Zr₃GeO₈ (I4̄2m, #121) by r2SCAN => area-weighted mean surface energy from the Wulff construction 1.545 J m⁻², fraction of the Wulff shape covered by the predominant {hkl} family 36 %, equilibrium morphology flatness 1.12, elongation ratio of the Wulff shape 1, ECS sphericity 0.96, nanoparticle formation energy (size 5 nm) -3.137 eV atom⁻¹
BaGdB3C3F (Cmce) by r2SCAN => area-weighted mean surface energy from the Wulff construction 0.79 J m⁻², fraction of the Wulff shape covered by the predominant {hkl} family 60 %, equilibrium morphology flatness 3.46, elongation ratio of the Wulff shape 1.01, ECS sphericity 0.72, nanoparticle formation energy (size 5 nm) -0.983 eV atom⁻¹
Ni₂O₃ (R3̄c, #167) by r2SCAN => area-weighted mean surface energy from the Wulff construction 1.21 J m⁻², equilibrium morphology flatness 1, elongation ratio of the Wulff shape 1, nanoparticle formation energy (size 5 nm) -0.978 eV atom⁻¹
SrThPt4 (F-43m), face: (1 0 0) by r2SCAN => area-weighted mean surface energy from the Wulff construction 1.09 J m⁻², fraction of the Wulff shape covered by the predominant {hkl} family 58 %, equilibrium morphology flatness 1, elongation ratio of the Wulff shape 1, ECS sphericity 0.93, nanoparticle formation energy (size 5 nm) -0.854 eV atom⁻¹